First-principles data

WC gives K2NiF4-type Ca$_2$SiO$_4$ (I4/mmm, no. 139) a calculated smallest direct gap of 5.096 eV.

r2SCAN+rVV10 predicts that C$_{19}$H$_{13}$N$_5$O$_2$ (Cc, no. 9) has a volume of 10.2 Å³ per atom.

r²SCAN predicts that Cr3PdB3 (Cmcm) has a calculated band gap of 0.00 eV.

r²SCAN predicts that SrMgAu$_2$Al$_2$ (P$\bar{3}$m1, no. 164) has a colour CIELAB (L*) of 79, a colour CIELAB (a*) of 9, a colour CIELAB (b*) of 4 and a colour CIELAB (C*) of 10.

HSE predicts that Pt substituting for Si in SiNO glass (atomic ratio Si:N:O = 36.4:18.2:45.5) (remark: this method missed its lab check in oxides; a learned potential made the glass; HSE06 spreads holes too much in silica; only 3 of 6 sites gave a value; often inside a band) has a standard deviation over sites of the vertical level above valence band (charge 0 to +1) of 0.60 eV.

r²SCAN predicts that ZnSb$_2$O$_6$ (C2/m, no. 12) (pressurized to 15 GPa) has a mean electron effective mass of 0.27 electron masses.

r²SCAN predicts that BaAg$_4$Au$_8$ (I4/mmm, no. 139) has a plasma frequency of 4.63 eV, a rms Fermi velocity of 8.75 ×10⁵ m/s, a resistivity times mean free path of 21.1 ×10⁻¹⁶ Ω m², a lowest plasma frequency of 4.56 eV, a highest plasma frequency of 4.66 eV and a resistivity times mean free path along best axis of 21.0 ×10⁻¹⁶ Ω m².

r²SCAN gives Nb substituting for Al in C11b Cr2Al (I4/mmm) (1 in 9) a density of states within about 0.4 eV of the Fermi level of 0.700 states/eV per atom.

r²SCAN gives CaMg$_2$Rh (Pnma, no. 62) a volume of 21.8 Å³ per atom.

r2SCAN+rVV10 gives Ba$_2$MgPd$_2$Al (Ibam, no. 72) an absorption of a small sphere in water (400 to 700 nm) of 30 μm²/μm³ and an absorption of a small sphere in water (700 to 1350 nm) of 4.9 μm²/μm³.

HSE06 + SOC gives conduction electrons in KCu$_3$Te$_2$ (C2/m, no. 12) a Seebeck coefficient at 900 K (doping 1e+18 per cm³) of -596 μV/K, a Seebeck coefficient at 900 K (doping 1e+19 per cm³) of -403 μV/K, a Seebeck coefficient at 900 K (doping 1e+20 per cm³) of -230 μV/K and a Seebeck coefficient at 900 K (doping 1e+21 per cm³) of -78 μV/K.

r2SCAN and r2SCAN+rVV10 gives MgCd2Se3 (Imm2) (remark: signs depend on the cell's orientation) a Pockels coefficient (r51) of 3.01 pm/V, a Pockels coefficient (r13) of 2.99 pm/V, a Pockels coefficient (r42) of -2.80 pm/V, a Pockels coefficient (r23) of -2.67 pm/V and a Pockels coefficient (r33) of 0.09 pm/V.

r²SCAN predicts that Cu$_2$As (P4/nmm, no. 129) has a plasma energy of 6.3 eV, a root mean square Fermi speed of 0.82 ×10⁶ m/s, a states of both spins at Fermi level of 0.32 per eV per atom, an electron phonon coupling lambda of 0.42, a transport electron phonon coupling of 0.46 and a phonon energy below which half of the transport coupling lies of 12 meV.

r2SCAN+rVV10 gives wurtzite-stannite Ag$_2$HgGeS$_4$ a shear modulus of 14 GPa and a Young's modulus of 39 GPa.

r²SCAN predicts that BaSr$_2$In (Immm, no. 71) has a field gradient Vzz (Sr) of 4.32 ×10²¹ V/m², a quadrupole coupling size (Sr) of 31.9 MHz and a highest NQR line (Sr) of 5.31 MHz.

r2SCAN with HSE06 band edges predicts that the interface between Ti$_3$Ga and diamond(111) (remark: this method failed its lab check) has an electron barrier of 3.80 eV and a hole barrier of 1.50 eV.